Simulation summary

YScPtCu in Amm2
functional: DFT (r2SCAN)
ε′(633 nm): -4.6
ε_2 at 633 nm: 11

Mo2Ru2CoIrSi6 in Fmm2
functional: DFT (PBEsol)
incompressibility: 206 GPa

C2H8N10 in P2_1/c
functional: hybrid DFT (HSE06)
calculated electronic band gap: 5.52 eV

YAl6Si18O2N30 in P1
functional: r2SCAN shifted to the HSE06 gap
refractive index n_c at 589 nm: 0.97
principal refractive index at 589 nm (8° from b): 1.95
n(589 nm) nearly ⊥ bc: 2.01

Sn2WMoSe8 in P3m1, on the lattice of Sn2WMoS8
functional: r2SCAN+rVV10
lowest ω_opt(Γ) (< 0 if imaginary): 17.70 cm⁻¹

Ni2PdF6 in P-31m
functional: r2SCAN+U
m_e* (DOS): 5.5 m_e
N_c at room temperature: 3.2e+20 per cm³
ΔE to next CB (same spin): 0.00 eV
spin splitting between the conduction band edges: 2.06 eV
hole effective mass m_h*: 3.9 m_e
valence-band density-of-states effective mass: 5.2 m_e

Rb2Cd3ScF12 in R-3m
functional: DFT (r2SCAN)
electric field gradient V_zz at Sc: 0.80 ×10²¹ V/m²
Sc-site field-gradient asymmetry parameter: 0.00
abs(C_Q) for Sc: 4.27 MHz
highest pure quadrupole resonance frequency of scandium: 0.916 MHz

AgMg2InTe4 in I-42m, Sn incorporated on the In sublattice
functional: r2SCAN+rVV10 with HSE06 band edges
ZPL energy for hole capture by the 0 charge state: 1.20 eV
structural relaxation energy after a defect of charge 0 captures a hole: 0.26 eV
mean energy of the phonons coupled to hole capture by a centre of charge 0: 19 meV
lower-bound estimate of the Huang–Rhys parameter S for hole trapping in charge state 0: 13.3
classical nonradiative hole-trapping barrier (defect charge 0 before capture): 0.87 eV
photoluminescence peak energy for radiative recombination of a valence-band hole with the defect in charge state 0: 0.94 eV

MgHfPt6 in P4/mmm
functional: DFT (r2SCAN)
reflectance trough wavelength: 700 nm
reflectivity at the dip: 52 %

La4RhAg2In in R-3m, +3% biaxial strain in the (0001) plane, other dimensions held
functional: PET-OMAD-S (machine-learned potential)
elastic strain energy: 18.19 meV/atom
direction-averaged in-plane stress σ_ip (positive for tension): 3.460 GPa

Pd2InF8 in C2/m, -0.5% uniaxial strain along [010]
functional: PET-MAD-S 1.6 (machine-learned potential)
remark: without LO-TO splitting
maximum zone-center phonon frequency (no LO-TO splitting): 586 cm⁻¹

Ga2AlSb3 in I-4m2, holes
functional: HSE06+SOC
maximum S²σ/τ at 600 K for abs(S) ≥ 100 μV/K: 14 ×10¹⁰ W/(m K² s)
maximum S²σ/τ at 900 K for abs(S) ≥ 100 μV/K: 31 ×10¹⁰ W/(m K² s)

FeIn3 in P4_2/mnm, on the lattice of RuIn3
functional: DFT (PBEsol)
lowest ω_opt(Γ) (< 0 if imaginary): -211.1 cm⁻¹

Na4FeSbO6 in C2
functional: r2SCAN+U
net spin moment: 0.00 Bohr magnetons per atom

Ca3B2N4 in Pm-3m
functional: r2SCAN+rVV10
shear modulus of elasticity: 46 GPa
tensile modulus: 119 GPa

CdZn2Cl6 in C2/c
functional: r2SCAN+rVV10
electric field gradient V_zz at Cd: -7.09 ×10²¹ V/m²
Cd-site field-gradient asymmetry parameter: 0.17
electric field gradient V_zz at Zn: -2.86 ×10²¹ V/m²
Zn-site field-gradient asymmetry parameter: 0.76
abs(C_Q) for Zn: 8.43 MHz
highest pure quadrupole resonance frequency of zinc: 2.32 MHz

Ti2NbZn in Fm-3m
functional: r2SCAN+rVV10
ΔH_f: -0.05 eV/atom

YAlN2 in P3m1, +3% uniaxial strain along [1-100]
functional: DFT (PBEsol)
elastic strain energy: 4.851 meV/atom
tension-positive uniaxial stress: 3.666 GPa

CdInCrS4 in Imma
functional: DFT (r2SCAN)
volume per atom: 21.3 Å³/atom

InAu2Bi in P1
functional: hybrid DFT (HSE06)
remark: doubtful: it relaxed to a cell whose proportions differ from the given one's by over 8%
average DOS within approximately ±0.4 eV of the Fermi level: 0.325 states/eV per atom

Nd2NiMnO6 in P21/c
functional: r2SCAN+U
average net Bader charge per Nd atom: 2.22 e
average net Bader charge per Ni atom: 1.34 e
average net Bader charge per Mn atom: 1.97 e
average net Bader charge per O atom: -1.29 e

CsCd2F6 in P-31m
functional: DFT (r2SCAN)
net spin moment: 0.11 Bohr magnetons per atom

cubic UN
functional: revPBE+D3
ΔH_f: -1.26 eV/atom
lab value: formation enthalpy = -290 kJ/mol (298.15 K)

Cs2TiTe2Se in P-1
functional: r2SCAN+rVV10 shifted to the HSE06 gap
calculated onset–gap separation (E_onset − E_gap): 0.08 eV
direct absorption edge (α = 10 μm⁻¹): 2.44 eV
direct absorption coefficient at 589 nm: 2.1 per μm
ideal PCE at 0.5 μm absorber thickness (direct transitions only): 23.7 %

CdSnF6 in R-3, Mössbauer signal from 119Sn nuclei
functional: DFT (r2SCAN)
Sn isomer shift δ (vs. CaSnO3 or SnO2): -0.32 mm/s
electric quadrupole splitting at the tin nucleus: 0.11 mm/s
electric field gradient V_zz at Sn: -1.27 ×10²¹ V/m²
Sn-site field-gradient asymmetry parameter: 0.00

Sr2RhZn3Ge4 in P-4m2
functional: DFT (r2SCAN)
average net Bader charge per Sr atom: 1.38 e
average net Bader charge per Rh atom: -0.72 e
average net Bader charge per Zn atom: 0.03 e
average net Bader charge per Ge atom: -0.53 e

SrBiBS4 in P2_1/m
functional: r2SCAN shifted to the HSE06 gap
calculated onset–gap separation (E_onset − E_gap): 0.19 eV
direct absorption edge (α = 10 μm⁻¹): 2.98 eV
direct absorption coefficient at 589 nm: 0.00 per μm
ideal PCE at 0.5 μm absorber thickness (direct transitions only): 9.4 %

NbSi4C5 in I-4
functional: DFT (r2SCAN)
calculated electronic band gap: 0.00 eV

non-crystalline La2O3, Mg incorporated on the La site, mean over sites
functional: hybrid DFT (HSE06)
remark: this method failed its lab check; a learned potential made the glass
(-/0) acceptor level above the valence band: 0.76 eV
(-/0) acceptor level below the conduction band: 4.00 eV

Cs2Ba(O2)2 in I-42d
functional: DFT (r2SCAN)
electric field gradient V_zz at Cs: 7.77 ×10²¹ V/m²
Cs-site field-gradient asymmetry parameter: 0.62
abs(C_Q) for Cs: 0.644 MHz
highest pure quadrupole resonance frequency of cesium: 0.132 MHz
electric field gradient V_zz at Ba: 12.0 ×10²¹ V/m²
Ba-site field-gradient asymmetry parameter: 0.00

Ag2TiF7 in C2/c
functional: DFT (r2SCAN)
average net Bader charge per Ag atom: 1.11 e
average net Bader charge per Ti atom: 2.52 e
average net Bader charge per F atom: -0.68 e

Bi2Mg4O9 in P-3c1, O vacancy, site 12g at 0.03 0.37 0.92
functional: r2SCAN with HSE06 band edges
remark: further charges may be stable
ZPL energy for electron capture by the +2 charge state: 1.68 eV
reorganization energy for electron capture by the q = +2 defect: 0.89 eV
⟨ħω⟩ (e⁻ capture, initial q = +2): 49 meV
lower bound on the electron–phonon coupling strength (Huang–Rhys S) for electron capture at defect charge +2: 18.4
classical ΔE_b for nonradiative electron capture at charge +2: 0.17 eV
emission peak energy for radiative electron capture in charge state +2: 0.79 eV